Calculated properties

Crystal	Space group	Functional	Result	experiment
CsAlSiO4	Pna21	r2SCAN meta-GGA	position of the strongest Raman peak 220 cm⁻¹; percentage contribution of the strongest mode to the total integrated Raman intensity 23; scattering efficiency of the strongest Raman-active phonon 12 ×10⁻⁹ per cm per sr; total Raman scattering efficiency 50 ×10⁻⁹ per cm per sr; directionally averaged high-frequency permittivity 2.51	-
magnesium aluminum selenide MgAl$_2$Se$_4$	I$\bar{4}$	r2SCAN+rVV10 and r2SCAN	position of the strongest Raman peak 132 cm⁻¹; percentage contribution of the strongest mode to the total integrated Raman intensity 67; scattering efficiency of the strongest Raman-active phonon 960 ×10⁻⁹ per cm per sr; total Raman scattering efficiency 1400 ×10⁻⁹ per cm per sr; directionally averaged high-frequency permittivity 4.99	-
cerium hafnium oxide CeHf$_3$O$_8$	P$\bar{1}$	r2SCAN meta-GGA	position of the strongest Raman peak 675 cm⁻¹; percentage contribution of the strongest mode to the total integrated Raman intensity 15; scattering efficiency of the strongest Raman-active phonon 230 ×10⁻⁹ per cm per sr; total Raman scattering efficiency 1600 ×10⁻⁹ per cm per sr; directionally averaged high-frequency permittivity 5.10	-
CIPS (CIPS)	Cc	r2SCAN+rVV10 and r2SCAN	position of the strongest Raman peak 243 cm⁻¹; percentage contribution of the strongest mode to the total integrated Raman intensity 18; scattering efficiency of the strongest Raman-active phonon 1600 ×10⁻⁹ per cm per sr; total Raman scattering efficiency 9000 ×10⁻⁹ per cm per sr; directionally averaged high-frequency permittivity 6.43	-
ordered Sc$_{0.125}$Ga$_{0.875}$N	Cm	r2SCAN meta-GGA	position of the strongest Raman peak 711 cm⁻¹; percentage contribution of the strongest mode to the total integrated Raman intensity 11; scattering efficiency of the strongest Raman-active phonon 28 ×10⁻⁹ per cm per sr; total Raman scattering efficiency 270 ×10⁻⁹ per cm per sr; directionally averaged high-frequency permittivity 5.61	-
gallium(II) sulfide	R3m	r2SCAN+rVV10 and r2SCAN	position of the strongest Raman peak 189 cm⁻¹; percentage contribution of the strongest mode to the total integrated Raman intensity 59; scattering efficiency of the strongest Raman-active phonon 1900 ×10⁻⁹ per cm per sr; total Raman scattering efficiency 3300 ×10⁻⁹ per cm per sr; directionally averaged high-frequency permittivity 5.90	GaS (hexagonal, P63/mmc): electronic permittivity = 6.7 (in the basal plane)
BCaGaO$_4$	Ccc2	r2SCAN meta-GGA	position of the strongest Raman peak 645 cm⁻¹; percentage contribution of the strongest mode to the total integrated Raman intensity 21; scattering efficiency of the strongest Raman-active phonon 24 ×10⁻⁹ per cm per sr; total Raman scattering efficiency 120 ×10⁻⁹ per cm per sr; directionally averaged high-frequency permittivity 2.71	-
scandium iridium boride ScIr$_3$B$_2$	P6/mmm	r2SCAN meta-GGA	position of the strongest Raman peak 689 cm⁻¹	-
SbScTe$_3$	Pnma	r2SCAN+rVV10 and r2SCAN	position of the strongest Raman peak 141 cm⁻¹; percentage contribution of the strongest mode to the total integrated Raman intensity 34; scattering efficiency of the strongest Raman-active phonon 46000 ×10⁻⁹ per cm per sr; total Raman scattering efficiency 140000 ×10⁻⁹ per cm per sr; directionally averaged high-frequency permittivity 12.83	-
Be$_4$NaO$_7$Sb	P6$_3$mc	r2SCAN meta-GGA	position of the strongest Raman peak 770 cm⁻¹; percentage contribution of the strongest mode to the total integrated Raman intensity 24; scattering efficiency of the strongest Raman-active phonon 36 ×10⁻⁹ per cm per sr; total Raman scattering efficiency 150 ×10⁻⁹ per cm per sr; directionally averaged high-frequency permittivity 3.12	-
barium magnesium tantalate	P$\bar{3}$m1	r2SCAN meta-GGA	position of the strongest Raman peak 790 cm⁻¹; percentage contribution of the strongest mode to the total integrated Raman intensity 46; scattering efficiency of the strongest Raman-active phonon 200 ×10⁻⁹ per cm per sr; total Raman scattering efficiency 450 ×10⁻⁹ per cm per sr; directionally averaged high-frequency permittivity 4.25	-
Ca2TiO(PO4)2	Cc	r2SCAN meta-GGA	position of the strongest Raman peak 135 cm⁻¹; percentage contribution of the strongest mode to the total integrated Raman intensity 12; scattering efficiency of the strongest Raman-active phonon 330 ×10⁻⁹ per cm per sr; total Raman scattering efficiency 2800 ×10⁻⁹ per cm per sr; directionally averaged high-frequency permittivity 3.50	-
BVO	C2	r2SCAN meta-GGA	position of the strongest Raman peak 408 cm⁻¹; percentage contribution of the strongest mode to the total integrated Raman intensity 28; scattering efficiency of the strongest Raman-active phonon 490 ×10⁻⁹ per cm per sr; total Raman scattering efficiency 1700 ×10⁻⁹ per cm per sr; directionally averaged high-frequency permittivity 4.53	-
GaNOZn	Pmc2$_1$	r2SCAN meta-GGA	position of the strongest Raman peak 272 cm⁻¹; percentage contribution of the strongest mode to the total integrated Raman intensity 61; scattering efficiency of the strongest Raman-active phonon 470 ×10⁻⁹ per cm per sr; total Raman scattering efficiency 780 ×10⁻⁹ per cm per sr; directionally averaged high-frequency permittivity 5.06	-
Ba(SCN)Cl·H$_2$O	Pnma	r2SCAN+rVV10 and r2SCAN	position of the strongest Raman peak 2119 cm⁻¹; percentage contribution of the strongest mode to the total integrated Raman intensity 14; scattering efficiency of the strongest Raman-active phonon 120 ×10⁻⁹ per cm per sr; total Raman scattering efficiency 870 ×10⁻⁹ per cm per sr; directionally averaged high-frequency permittivity 3.00	-
CuFSSr	P4/nmm	r2SCAN meta-GGA	position of the strongest Raman peak 93 cm⁻¹; percentage contribution of the strongest mode to the total integrated Raman intensity 47; scattering efficiency of the strongest Raman-active phonon 600 ×10⁻⁹ per cm per sr; total Raman scattering efficiency 1300 ×10⁻⁹ per cm per sr; directionally averaged high-frequency permittivity 4.89	-
barium yttrium indium selenide Ba$_2$YInSe$_5$	Cmc2$_1$	r2SCAN+rVV10 and r2SCAN	position of the strongest Raman peak 174 cm⁻¹; percentage contribution of the strongest mode to the total integrated Raman intensity 22; scattering efficiency of the strongest Raman-active phonon 1100 ×10⁻⁹ per cm per sr; total Raman scattering efficiency 5100 ×10⁻⁹ per cm per sr; directionally averaged high-frequency permittivity 6.10	-
Ti3O3N2	Cm	r2SCAN meta-GGA	position of the strongest Raman peak 667 cm⁻¹; percentage contribution of the strongest mode to the total integrated Raman intensity 9; scattering efficiency of the strongest Raman-active phonon 1100 ×10⁻⁹ per cm per sr; total Raman scattering efficiency 13000 ×10⁻⁹ per cm per sr; directionally averaged high-frequency permittivity 7.88	-
S$_2$SeSr$_3$	P$\bar{3}$m1	r2SCAN+rVV10 and r2SCAN	position of the strongest Raman peak 143 cm⁻¹; percentage contribution of the strongest mode to the total integrated Raman intensity 68; scattering efficiency of the strongest Raman-active phonon 9.1 ×10⁻⁹ per cm per sr; total Raman scattering efficiency 13 ×10⁻⁹ per cm per sr; directionally averaged high-frequency permittivity 4.45	-
ε-vanadyl phosphate	Cc	r2SCAN meta-GGA	position of the strongest Raman peak 1010 cm⁻¹; percentage contribution of the strongest mode to the total integrated Raman intensity 20; scattering efficiency of the strongest Raman-active phonon 630 ×10⁻⁹ per cm per sr; total Raman scattering efficiency 3200 ×10⁻⁹ per cm per sr; directionally averaged high-frequency permittivity 4.25	-
calcium titanium nitride CaTiN$_2$	Pmmn	r2SCAN meta-GGA	position of the strongest Raman peak 844 cm⁻¹; percentage contribution of the strongest mode to the total integrated Raman intensity 28; scattering efficiency of the strongest Raman-active phonon 1900 ×10⁻⁹ per cm per sr; total Raman scattering efficiency 6800 ×10⁻⁹ per cm per sr; directionally averaged high-frequency permittivity 7.52	-